| Compound | Symmetry | System | experiment | Functional | Remark | Result |
|---|---|---|---|---|---|---|
| CuNbO₃Cl | P1̄ | - | - | r2SCAN+U | - | theoretical least direct gap 1.81 eV |
| YMnSi | Pnma | neutral Y antisite on the Mn site, simulation box of 24 atoms | - | DFT (PBEsol) | - | density of states within about 0.4 eV of the Fermi level 0.860 states/eV per atom; spin polarisation near the Fermi level -7.22 %; net spin moment of the cell 3.693 μB; largest spin moment on one atom 2.786 μB |
| K₃H₂At₃ | P1̄ | - | - | r2SCAN+rVV10 shifted to the HSE06 gap | - | refractive index at 589 nm (at 18° from c) 1.80; refractive index at 589 nm (at 43° from b) 1.81; refractive index at 589 nm (at 51° from a) 1.83 |
| melt-quenched amorphous In₂₇.₈Zn₅.₂Hf₄Sn₂.₈O₆₀.₃ | - | - | - | r2SCAN with HSE06's shift | a learned potential made the glass | refractive index at 633 nm 2.115 |
| K₃ErSi₃O₈(OH)₂ | Pnma | point defect V_K, site 8d at 0.14 0.02 0.41 | - | r2SCAN with HSE06 band edges | further charges may be stable | unpaired electrons (charge 0) 1; unpaired electrons (charge -1) 0.00 |
| MnCrN₂ (manganese chromium nitride) | P6₃/mmc | - | - | r2SCAN meta-GGA | - | electrons per atom (filled shells, Mn 3d) 5.3; band centre from the Fermi level (filled shells, Mn 3d) -3.71 eV; electrons per atom (filled shells, Cr 3d) 4.5; band centre from the Fermi level (filled shells, Cr 3d) -3.32 eV; electrons per atom (filled shells, N 2p) 4.2; band centre from the Fermi level (filled shells, N 2p) -5.25 eV |
| AgTeF6 | Fm-3m | - | - | r2SCAN meta-GGA | - | mean phonon frequency (Ag) 117 cm-1; mean phonon frequency (Te) 202 cm-1; mean phonon frequency (F) 204 cm-1 |
| ScCu₃Ga₂ intermetallic | P6/mmm | - | - | r2SCAN meta-GGA | - | formation energy -0.27 eV per atom |
| Ba₂MgAsP | Cmc2₁ | - | - | HSE06+SOC | - | undoped conductivity over relaxation time (a, 900 K) 0.00058 ×10¹⁸ per Ω m s; undoped conductivity over relaxation time (b, 900 K) 0.00017 ×10¹⁸ per Ω m s; undoped conductivity over relaxation time (c, 900 K) 0.00023 ×10¹⁸ per Ω m s |
| PtCrTaO₆ (platinum chromium tantalum oxide) | P4₂nm | - | - | PBEsol+U | - | electronic permittivity 7.48; ionic permittivity 9.64; refractive index 2.73; birefringence 0.196; reflectance below the gap 0.216; electronic polarisability 15.9 Å³ per formula unit |
| BaCa₂LaRh intermetallic | P4/mmm | - | - | r2SCAN meta-GGA | metallic, and in good metals electrons carry most of the heat | bulk over shear modulus 1.80; longitudinal sound speed 3.39 km/s; transverse sound speed 1.92 km/s; mean sound speed 2.13 km/s; Debye temperature 189 K; minimum lattice thermal conductivity 0.36 W/(m K) |
| Sr₂CaCu₂ intermetallic | P4/mbm | - | - | r2SCAN meta-GGA | - | permittivity at 633 nm (ε1) -8.1; permittivity at 633 nm (ε2) 7.5 |
| wurtzite AlP | - | - | AlP (cubic, F-43m): electronic permittivity 7.4; AlP (zincblende, F-43m): refractive index 3 (298 K) | r2SCAN meta-GGA | - | electronic permittivity 7.38; ionic permittivity 2.20; refractive index 2.72; birefringence 0.054; reflectance below the gap 0.213; electronic polarisability 6.68 Å³ per formula unit |
| SrAg₂NpBr₈ (strontium silver neptunium bromide) | P1̄ | - | - | r2SCAN+U | - | band centre from the valence band top (filled shells, Br 4p) -2.15 eV |
| Sr₂ZrSnO₆ (strontium zirconium tin oxide) | C2/m | - | - | r2SCAN meta-GGA | - | elastic Debye temperature 518.0 K |
| La₃ScNi₈ intermetallic | Cm | neutral point defect V_La (next to 1 La, 12 Ni and 3 Sc), 36-atom cell | - | r2SCAN meta-GGA | - | density of states within about 0.4 eV of the Fermi level 0.668 states/eV per atom |
| B2 FeSi | - | +3% biaxial strain in the (001) plane | - | PET-MAD-S 1.6 (machine-learned potential) | - | lowest optical phonon at the zone centre (negative if imaginary) 309.7 cm⁻¹ |
| LuScSb₂ (lutetium scandium antimonide) | P4/mmm | (110) surface plane | - | r2SCAN+rVV10 | - | surface energy 0.76 J/m² |
| ordered Ba₀.₅Ca₀.₅As | P6̄2m | mobile holes (h⁺) | - | r2SCAN+SOC | The undoped crystal's own electrons and holes change the coefficient by 10 μV/K or more up to 10¹⁹ per cm³ at 300 K, up to 10²⁰ at 600 K and up to 10²⁰ at 900 K, and the second set's often at heavier doping and lower temperature too. Those values, of which some even have their sign reversed, hang on the gap, and on giving electrons and holes the same relaxation time. r2SCAN usually makes a gap too narrow. HSE06 gives these bands a gap of 0.46 eV | Seebeck coefficient at 300 K (doping 1e+18 per cm³) -12 μV/K; Seebeck coefficient at 300 K (doping 1e+19 per cm³) 237 μV/K; Seebeck coefficient at 300 K (doping 1e+20 per cm³) 98 μV/K; Seebeck coefficient at 300 K (doping 1e+21 per cm³) 45 μV/K |
| MnNi₃Ga intermetallic | - | (110) thin film, about 8 Å thick (on the ordered crystal's own axes), with Pd for the outermost Ni | - | HSE06 hybrid DFT | - | net magnetic moment 1.11 μB per atom |
| SrGaAlSe₄ (strontium gallium aluminum selenide) | P4/nbm | (101) surface plane, 7.2 Å film | - | r2SCAN+rVV10 | - | surface ionization energy 5.92 eV |
| Ba2H2Se | P-3m1 | at 300 K | - | r2SCAN+rVV10 | - | lattice thermal conductivity (a) 8.7 W/(m K); lattice thermal conductivity (b) 8.7 W/(m K); lattice thermal conductivity (c) 8.1 W/(m K) |
| SrCaPt₃Zn intermetallic | R3m | +1.5% uniaxial strain along [1-100], other dimensions held | - | r2SCAN meta-GGA | - | density of states within about 0.2 eV of the Fermi level 0.283 states/eV per atom; energy relative to the unstrained cell 2.591 meV/atom; uniaxial stress, positive in tension 2.814 GPa |
| HoAsO4 | I41/amd | F on O's site, in the growth that favours it most | - | r2SCAN with HSE06 band edges | - | formation energy with Fermi level in mid gap 1.23 eV |
| Cs₃VTe₄ (cesium vanadium telluride) | I4̄3m | - | - | HSE06 hybrid DFT | - | density 4.109 g/cm³; mean distance to the nearest neighbour 2.964 Å; lattice constant a 9.190 Å; mean distance from the Cs site to its 4 nearest neighbours 3.755 Å |
| CdCoSe₂ (cadmium cobalt selenide) | P4̄m2 | - | - | rVV10 | not the ground state | volume 24.3 Å³ per atom |
| LaBi₂O₄Cl | P4/mmm | - | - | r2SCAN meta-GGA | - | density 7.62 g/cm³; energy above competing phases -34 meV/atom; cohesive energy 4.82 eV/atom |
| L12 TaCo₃ | - | point defect Na_Ta, 1 in 8 | - | DFT (PBEsol) | - | substitution energy 5.09 eV |
| Nb₄W₂RhCu intermetallic | R3̄m | - | - | DFT (PBEsol) | - | elastic constant C33 355.0 GPa; elastic constant C44 60.97 GPa; Poisson's ratio (Hill average) 0.358; longitudinal speed of sound in a polycrystal 5.220 km/s; transverse speed of sound in a polycrystal 2.454 km/s; elastic Debye temperature 326.8 K |
| CaSc4Pt5 | P4/mmm | - | - | r2SCAN meta-GGA | - | wavelength (dip in reflectance) 410 nm; reflectance (dip in reflectance) 18 % |
| HoSeF | Pnma | - | - | r2SCAN meta-GGA | - | mean on site force constant (Ho) 163 N/m; mean on site force constant (Se) 103 N/m; mean on site force constant (F) 112 N/m |
| KMgAs (potassium magnesium arsenide) | P4/nmm | - | - | r2SCAN+rVV10 | - | vibrational free energy (50 K) 30 meV/atom; vibrational free energy (100 K) 26 meV/atom; vibrational free energy (200 K) 6 meV/atom; vibrational free energy (298 K) -25 meV/atom; vibrational free energy (600 K) -162 meV/atom; vibrational free energy (1000 K) -403 meV/atom |